Simulation summary

According to r²SCAN+rVV10 with HSE06 band edges, lithium on the calcium site (Li<sub>Ca</sub>) in Ca<sub>6</sub>Bi<sub>2</sub>AsP (space group P2<sub>1</sub>/c, no. 14) (4e site at (0.14, 0.04, 0.25), most favorable growth conditions for the defect) (remark: further charges may be stable) has a formation energy ΔE<sub>f</sub> with the Fermi level at the center of the bandgap of 0.87 eV. According to r²SCAN+rVV10 with HSE06 band edges, indium on the cadmium site (In<sub>Cd</sub>) in Mg<sub>2</sub>CdZnSe<sub>4</sub> (space group I-42m, no. 121) (under the most favorable growth conditions for the defect) (remark: further charges may be stable) has a formation energy ΔE<sub>f</sub> with the Fermi level at the center of the bandgap of -0.14 eV. At the r²SCAN with HSE06 band edges level, Se on P's site in HgP2 (space group P43212) (site 8b at 0.02 0.02 0.63, in the growth that favours it most) shows a formation energy ΔE<sub>f</sub> with the Fermi level at the center of the bandgap of 0.88 eV. According to r²SCAN with HSE06 band edges, fluorine on the oxygen site (F<sub>O</sub>) in ThOSe (space group P4/nmm, no. 129) (under the most favorable growth conditions for the defect) (remark: Its formation energy is below zero at every Fermi level, so either the crystal takes up this defect in bulk, or a competing phase that would limit it isn't listed) has a formation energy ΔE<sub>f</sub> with the Fermi level at the center of the bandgap of -1.06 eV. According to r²SCAN with HSE06 band edges, a selenium vacancy (V<sub>Se</sub>) in chalcopyrite AgAlSe<sub>2</sub> (under the most favorable growth conditions for the defect) has a formation energy ΔE<sub>f</sub> with the Fermi level at the center of the bandgap of 2.05 eV. According to r²SCAN with HSE06 band edges, antisite tin on the magnesium sublattice (Sn<sub>Mg</sub>) in olivine-type Mg<sub>2</sub>SnS<sub>4</sub> (lattice site 4a (0 0 0), growth environment most favourable for its incorporation) (remark: further charges may be stable) has a formation energy ΔE<sub>f</sub> with the Fermi level at the center of the bandgap of 0.79 eV. According to r²SCAN with HSE06 band edges, antisite nitrogen on the indium sublattice (N<sub>In</sub>) in InGaN<sub>2</sub> (space group Pmc2<sub>1</sub>, no. 26) (reservoirs: phases into which the host would decompose) has a formation energy ΔE<sub>f</sub> with the Fermi level at the center of the bandgap of 6.11 eV. At the r²SCAN+rVV10 with HSE06 band edges level, antisite antimony on the silver sublattice (Sb<sub>Ag</sub>) in Ag<sub>3</sub>SbSe<sub>2</sub>S<sub>2</sub> (space group C2, no. 5) (lattice site 2a (0 0 0), growth environment most favourable for its incorporation) (remark: further charges may be stable; From another starting structure this defect rearranged the whole cell, so a lower form exists, its energies are upper limits, and its levels may be wrong) shows a formation energy ΔE<sub>f</sub> with the Fermi level at the center of the bandgap of 1.43 eV. According to r²SCAN+rVV10 with HSE06 band edges, a barium vacancy (V<sub>Ba</sub>) in BaSnS<sub>3</sub> (space group Pnma, no. 62) (under the most favorable growth conditions for the defect) (remark: further charges may be stable) has a formation energy ΔE<sub>f</sub> with the Fermi level at the center of the bandgap of 1.45 eV. At the r²SCAN with HSE06 band edges level, carbon on the oxygen site (C<sub>O</sub>) in Hf<sub>2</sub>ON<sub>2</sub> (space group P1, no. 1) (lattice site 1a (0.24 0.78 0.74), growth environment most favourable for its incorporation) (remark: further charges may be stable) shows a formation energy ΔE<sub>f</sub> with the Fermi level at the center of the bandgap of 3.23 eV. At the r²SCAN with HSE06 band edges level, Li on Zn's site in Mg3ZnO4 (space group Cm) (in the growth that favours it most) (remark: further charges may be stable) shows a formation energy ΔE<sub>f</sub> with the Fermi level at the center of the bandgap of 0.82 eV. At the r²SCAN+rVV10 with HSE06 band edges level, Zn vacancy in ZnInAsTe (space group R3m) (in the growth that favours it most) shows a formation energy ΔE<sub>f</sub> with the Fermi level at the center of the bandgap of 1.47 eV. According to r²SCAN with HSE06 band edges, As on F's site in SrZnAsF (space group P4/nmm) (in the growth that favours it most) has a formation energy ΔE<sub>f</sub> with the Fermi level at the center of the bandgap of 3.85 eV. According to r²SCAN+rVV10 with HSE06 band edges, chlorine on the selenium site (Cl<sub>Se</sub>) in PdSe<sub>2</sub> (space group P2<sub>1</sub>/c, no. 14) (under the most favorable growth conditions for the defect) (remark: further charges may be stable) has a formation energy ΔE<sub>f</sub> with the Fermi level at the center of the bandgap of 1.18 eV. At the r²SCAN with HSE06 band edges level, an oxygen self-interstitial (O<sub>i</sub>) in Al<sub>4</sub>SnO<sub>7</sub> (space group Pmn2<sub>1</sub>, no. 31) (under the most favorable growth conditions for the defect) shows a formation energy ΔE<sub>f</sub> with the Fermi level at the center of the bandgap of 2.97 eV. According to r²SCAN with HSE06 band edges, interstitial H in Fe3Al2Si3 (space group P-1) (in the growth that favours it most) (remark: further charges may be stable) has a formation energy ΔE<sub>f</sub> with the Fermi level at the center of the bandgap of 1.45 eV.